First-principles data

r2SCAN gives Ni2CoLa2 (space group Immm) an energy above the convex hull of 60 meV/atom, an E_coh of 4.53 eV/atom, a Fermi-level density of states of 0.66 per eV per atom, an unrenormalized Sommerfeld coefficient γ0 of 7.80 mJ/(mol K²) and a calculated density of 7.64 g/cm^3.
r2SCAN predicts that Al2Sr2Si3 (space group C2/m) has an energy above the convex hull of 50 meV/atom, an E_coh of 3.91 eV/atom, a Fermi-level density of states of 0.36 per eV per atom, an unrenormalized Sommerfeld coefficient γ0 of 5.88 mJ/(mol K²) and a calculated density of 3.03 g/cm^3.
r2SCAN gives Gd2TiO5 (space group Pnma) a Cv (T = 50 K) of 25.6 J/(mol K), a Cv (T = 100 K) of 67.2 J/(mol K), a Cv (T = 200 K) of 126.4 J/(mol K), a Cv (T = 298 K) of 156.0 J/(mol K), a Cv (T = 600 K) of 186.4 J/(mol K) and a Cv (T = 1000 K) of 194.4 J/(mol K).
PBEsol+DMFT gives Ga3Co2Ti3 (space group P-62m) a Sommerfeld constant of 11.128 mJ/(mol K²).